First-principles data

Crystal & Space group & System & Functional & Remark & Result & expt. \\
\hline
(01-14) Ti3NiZn2 surface & P-3m1 & - & r2SCAN+rVV10 & - & workfunction 3.9 eV & - \\
DyPt3B & P4mm & - & DFT-r2SCAN & - & elastic stiffness constant C11 277 GPa; elastic stiffness constant C12 165 GPa; elastic stiffness constant C13 159 GPa; elastic stiffness constant C33 263 GPa; elastic stiffness constant C44 47.7 GPa; elastic stiffness constant C66 127 GPa & - \\
Cs3ClI2 & P-3m1 & - & r2SCAN+D4 & - & harmonic average of the effective mass of holes over crystal directions 1.834 m_0 & - \\
rock-salt barium selenide & Fm-3m & As_{Se} center & r2SCAN+rVV10 with HSE06 band edges & - & transition level ε(3+/+) measured from the VBM 0.24 eV; transition level ε(3+/+) measured down from the CBM 2.56 eV; transition level ε(+/0) measured from the VBM 0.55 eV; transition level ε(+/0) measured down from the CBM 2.26 eV; transition level ε(0/−) measured from the VBM 1.38 eV; transition level ε(0/−) measured down from the CBM 1.43 eV & - \\
C8H26Al2N4 & P-1 & under 6 GPa & HSE06+D3(BJ) & - & calculated bandgap 5.2 eV & - \\
Al0.5In0.5P/gallium arsenide heterojunction, strained to GaAs (110) & - & - & HSE06+SOC & - & valence band lineup (first layer measured from the second layer) -0.750 eV; calculated bandgap of the first layer 2.168 eV; calculated bandgap of the second layer 1.304 eV & the interface of GaAs with In0.5Al0.5P: valence band offset = 0.62 eV (GaAs's edge is the higher) \\
Pd3Ag2Au & P21/m & - & DFT-r2SCAN & - & ωp 5.39 eV; root-mean-square Fermi velocity 6.11 ×10⁵ m/s; product of resistivity and mean free path 11.9 ×10⁻¹⁶ Ω m²; lowest Drude plasma frequency 5.11 eV; largest principal value of ωp 5.54 eV; ρλ product along the best axis 10.5 ×10⁻¹⁶ Ω m² & - \\
KPa(PO4)2 & P-3 & - & DFT-r2SCAN & - & basal-plane hole effective mass 4.3 m_0; hole effective mass along [001] 3.5 m_0 & - \\
Mg6ZnAl & P-6m2 & V_{Zn}^0 center, periodic cell with 48 atoms & SG4 & - & electronic DOS in a window of about ±0.4 eV centered on the Fermi energy 0.379 states/eV per atom & - \\
CaPt4In6 & I-42m & - & DFT-r2SCAN & - & number of 5d electrons per platinum atom in filled states 9.0; normalized first moment of the occupied Pt 5d projected density of states about EF -3.33 eV; number of 5s electrons per indium atom in filled states 1.2; normalized first moment of the occupied In 5s projected density of states about EF -5.51 eV; number of 5p electrons per indium atom in filled states 2.0; normalized first moment of the occupied In 5p projected density of states about EF -3.11 eV & - \\
La6CoIrPt2 & R3 & - & DFT-r2SCAN & - & E_f -0.7 eV atom⁻¹ & - \\
MgMnFe4O8 & R3m & - & r2SCAN+U & - & calculated density 4.68 g/cm³ & - \\
LaCuAlSi2 & I-4m2 & - & DFT-r2SCAN & - & number of 5d electrons per lanthanum atom in filled states 2.4; normalized first moment of the occupied La 5d projected density of states about EF -2.97 eV; number of 4f electrons per lanthanum atom in filled states 0.2; normalized first moment of the occupied La 4f projected density of states about EF -1.81 eV; number of 3d electrons per copper atom in filled states 9.7; normalized first moment of the occupied Cu 3d projected density of states about EF -3.73 eV & - \\
YbPo & Fm-3m & - & DFT-HSE06 & - & calculated bandgap 1.3 eV & - \\
(010) TaNb2Mo3 surface & Amm2 & d_slab = 6.4 Å & DFT-r2SCAN & - & average nearest-neighbor distance 2.548 Å; film thickness measured between the outermost atomic centers 4.917 Å; minimum nearest-neighbour distance 2.405 Å & - \\
amorphous GeSbSe (atomic ratio Ge:Sb:Se = 29:20:51) & - & - & DFT-r2SCAN & a learned potential made the glass & static dielectric constant 18.002 & - \\
CsCl-type CaPd & Pm-3m & - & r2SCAN-L & - & electronic DOS in a window of about ±0.2 eV centered on the Fermi energy 0.376 states/eV per atom & - \\
Na2Pb3ZrS6 & C2/m & - & DFT-r2SCAN & - & absolute value of the nuclear quadrupole coupling constant of zirconium 21.4 MHz; max. NQR freq. (Zr) 6.41 MHz & - \\
CsTlSeO3 & P-3m1 & - & DFT-r2SCAN & - & energy above hull (E_hull) 6 meV per atom; atomisation energy per atom 3.55 eV atom⁻¹; calculated density 5.77 g/cm³; E_form (SOC) -1.216 eV atom⁻¹ & - \\
(10-10) PtAl4Si surface & R-3m & d_slab = 6.1 Å & DFT-r2SCAN & - & E_surf 1.3 J m⁻² & - \\
titanium hydride/aluminum nitride (000-1) & - & - & DFT-r2SCAN & - & interfacial energy γ 1.84 J m⁻² & - \\
KCdSbBrCl5 & P1 & - & DFT-r2SCAN & - & ε(0) 12 & - \\
TiVMo4 & C2/m & - & DFT-r2SCAN & - & density of electronic states at εF 0.65 per eV per atom & - \\
ThH2Cl2 & R-3m & - & r2SCAN+rVV10 & - & calculated bandgap 3.4 eV & - \\
Mg5PtIn & P4/mmm & - & DFT-r2SCAN & - & elastic stiffness constant C11 109 GPa; elastic stiffness constant C12 25.7 GPa; elastic stiffness constant C13 44.7 GPa; elastic stiffness constant C33 70.9 GPa; elastic stiffness constant C44 44.1 GPa; elastic stiffness constant C66 30.0 GPa & - \\
Li2BaMnV2O8 & P-3 & - & r2SCAN+U & - & DOS effective mass md* of the conduction band 10 m_0; effective density of states in the conduction band at 300 K 8.1e+20 cm^-3; gap to the next-higher conduction band in the same spin channel 0.00 eV; hole effective mass 13 m_0; mh* (DOS) 11 m_0; effective valence band density of states (300 K) 9.5e+20 cm^-3 & - \\
LaAtBr2 & P21/m & - & r2SCAN+rVV10 & - & energy above hull (E_hull) 1 meV per atom; calculated density 6.21 g/cm³; E_form (SOC) -1.979 eV atom⁻¹ & - \\
monocalcium aluminate & P21/m & Al_{Ca} center & r2SCAN with HSE06 band edges & - & no-phonon line energy for hole trapping by the defect in charge state 0 4.89 eV; lattice reorganization energy λ (h⁺ capture, initial q = 0) 1.63 eV; average phonon energy ⟨ħω⟩ for hole trapping at a defect of charge 0 64 meV; lower bound on the HR factor for hole capture at charge 0 25.4; classical activation barrier to radiationless hole capture at a centre of charge 0 1.63 eV; emission peak energy for radiative hole capture in charge state 0 3.26 eV & - \\
bismuth oxide & R-3c & - & rev-vdW-DF2 & - & calculated bandgap 2.2 eV & Bi2O3 (δ): band gap = 2.75 eV (indirect) \\
Y6Cu6InGe2 & C2/m & - & DFT-r2SCAN & - & electronic DOS in a window of about ±0.4 eV centered on the Fermi energy 0.579 states/eV per atom & - \\
Sm2Co17H3 & R-3m & - & DFT-r2SCAN & - & Bader volume averaged over Sm sites 16.4 Å^3; Bader volume averaged over Co sites 11.8 Å^3; Bader volume averaged over H sites 3.9 Å^3 & - \\
Tl2CaSe2 & R-3m & - & r2SCAN+rVV10 & - & modulus of rigidity 17 GPa; elastic modulus 42 GPa & - \\